monoclinic PuTl$_{2}$O$_{2}$F$_{4}$ (C2/m, monoclinic)
functional: r²SCAN shifted to the HSE06 gap
refractive index at long wavelengths: 1.86
electronic permittivity: 3.47
refractive index at 589 nm: 1.90
birefringence at long wavelengths: 0.194
birefringence at 589 nm: 0.198
Abbe number: 30

orthorhombic CaUP$_{2}$O$_{8}$ (Pnma, orthorhombic)
functional: r²SCAN+U shifted to the HSE06 gap
refractive index at long wavelengths: 1.76
electronic permittivity: 3.10
refractive index at 589 nm: 1.78
birefringence at long wavelengths: 0.070
birefringence at 589 nm: 0.073
Abbe number: 48

C14H16O8S (P21)
functional: r²SCAN+rVV10 shifted to the HSE06 gap
refractive index at long wavelengths: 1.66
electronic permittivity: 2.76
refractive index at 589 nm: 1.69
birefringence at long wavelengths: 0.080
birefringence at 589 nm: 0.087
Abbe number: 35

orthorhombic AlNaSiS$_{4}$ (Cmcm, orthorhombic)
functional: r²SCAN shifted to the HSE06 gap
refractive index at long wavelengths: 2.06
electronic permittivity: 4.23
refractive index at 589 nm: 2.11
birefringence at long wavelengths: 0.099
birefringence at 589 nm: 0.107
Abbe number: 26

monoclinic PbCaBa$_{2}$Se$_{4}$ (P2/m, monoclinic)
functional: r²SCAN shifted to the HSE06 gap + spin-orbit coupling
refractive index at long wavelengths: 2.54
electronic permittivity: 6.46
refractive index at 589 nm: 2.81
birefringence at long wavelengths: 0.054
birefringence at 589 nm: 0.104
onset of direct absorption at 1 per μm: 2.56 eV

triclinic C$_{20}$H$_{14}$F$_{4}$I$_{2}$N$_{4}$O$_{2}$ (P$\bar{1}$, triclinic)
functional: r²SCAN+rVV10 shifted to the HSE06 gap
refractive index at long wavelengths: 1.79
electronic permittivity: 3.20
refractive index at 589 nm: 1.84
birefringence at long wavelengths: 0.304
birefringence at 589 nm: 0.338
Abbe number: 23

orthorhombic PdNiBaO$_{4}$ (Imma, orthorhombic)
functional: r²SCAN+U shifted to the HSE06 gap
refractive index at long wavelengths: 2.40
electronic permittivity: 5.77
refractive index at 589 nm: 2.61
birefringence at long wavelengths: 0.226
birefringence at 589 nm: 0.283
onset of direct absorption at 1 per μm: 2.37 eV

monoclinic Ag$_{3}$IO$_{6}$ (C2/m, monoclinic)
functional: r²SCAN shifted to the HSE06 gap
refractive index at long wavelengths: 4.02
electronic permittivity: 16.2
birefringence at long wavelengths: 3.217
birefringence at 589 nm: 1.034
onset of direct absorption at 1 per μm: 0.96 eV

La8MgHf4O20 (Pm)
functional: r²SCAN shifted to the HSE06 gap
refractive index at long wavelengths: 2.16
electronic permittivity: 4.68
refractive index at 589 nm: 2.12
birefringence at long wavelengths: 0.192
birefringence at 589 nm: 0.582
onset of direct absorption at 1 per μm: 1.51 eV

rhombohedral InTlK$_{2}$Br$_{6}$ (R3, rhombohedral)
functional: r²SCAN+rVV10 shifted to the HSE06 gap
refractive index at long wavelengths: 1.88
electronic permittivity: 3.53
refractive index at 589 nm: 1.96
birefringence at long wavelengths: 0.022
birefringence at 589 nm: 0.027
Abbe number: 13

chiolite (Al$_{3}$Na$_{5}$F$_{14}$)
functional: r²SCAN shifted to the HSE06 gap
refractive index at long wavelengths: 1.35
electronic permittivity: 1.81
refractive index at 589 nm: 1.35
birefringence at long wavelengths: 0.003
birefringence at 589 nm: 0.003
Abbe number: 130
experimental value: refractive index 1.33 (chiolite), size of the birefringence 0.007 (chiolite, single crystal, at 589 nm)

monoclinic MnCl$_{4}$ (manganese(IV) chloride) (P2/c, monoclinic)
functional: r²SCAN+U+rVV10 shifted to the HSE06 gap
refractive index at long wavelengths: 2.44
electronic permittivity: 5.95
refractive index at 589 nm: 2.84
birefringence at long wavelengths: 0.118
birefringence at 589 nm: 0.707
onset of direct absorption at 1 per μm: 1.77 eV